Within r2SCAN+U, Rb2KUO4 in C2/m, No. 12 is found to have an absolute value of the spin moment μ_S at the U site (SOC included) of 0.79 μ_B.
PbPaBr6 in R-3, No. 148 was studied in r2SCAN+rVV10, where its absolute value of the spin moment μ_S at the Pa site (SOC included) equals 0.90 μ_B and its net spin magnetic moment including spin–orbit interaction equals 0.93 μB per formula unit.
Within r2SCAN meta-GGA, Rb5Pu2F12 in C2/m, No. 12 is found to have an absolute value of the spin moment μ_S at the Pu site (SOC included) of 3.83 μ_B and a net spin magnetic moment including spin–orbit interaction of 8.68 μB per formula unit.
Within r2SCAN+rVV10, PuTeCl in P21/m, No. 11 is found to have an absolute value of the spin moment μ_S at the Pu site (SOC included) of 4.64 μ_B.
Within r2SCAN meta-GGA, FeSb3 in Im-3 is found to have an absolute value of the spin moment μ_S at the Fe site (SOC included) of 1.71 μ_B.
WBr2Cl2 in C2/m was studied in r2SCAN+U+rVV10, where its absolute value of the spin moment μ_S at the W site (SOC included) equals 1.19 μ_B.
Within r2SCAN+rVV10, NiTe2Se2 in C2/m, No. 12 is found to have an absolute value of the spin moment μ_S at the Ni site (SOC included) of 0.31 μ_B and a net spin magnetic moment including spin–orbit interaction of 0.33 μB per formula unit.
LiMgIrO4 in Imma, No. 74 was studied in r2SCAN meta-GGA, where its absolute value of the spin moment μ_S at the Ir site (SOC included) equals 0.78 μ_B.
Within r2SCAN meta-GGA, NaCeOsH6 in F-43m, No. 216 is found to have an absolute value of the spin moment μ_S at the Ce site (SOC included) of 0.94 μ_B and a net spin magnetic moment including spin–orbit interaction of 0.99 μB per formula unit.
Within r2SCAN+U, SrRhPuO6 in P-31c, No. 163 is found to have an absolute value of the spin moment μ_S at the Pu site (SOC included) of 1.32 μ_B.
Within r2SCAN meta-GGA, HfVSn4 in I4/mcm, No. 140 is found to have an absolute value of the spin moment μ_S at the Hf site (SOC included) of 0.24 μ_B, an absolute value of the spin moment μ_S at the V site (SOC included) of 1.41 μ_B and a net spin magnetic moment including spin–orbit interaction of 0.94 μB per formula unit.
Within r2SCAN+U, K2FeNp3O12 in P-1, No. 2 is found to have an absolute value of the spin moment μ_S at the Fe site (SOC included) of 3.95 μ_B and a net spin magnetic moment including spin–orbit interaction of 6.89 μB per formula unit.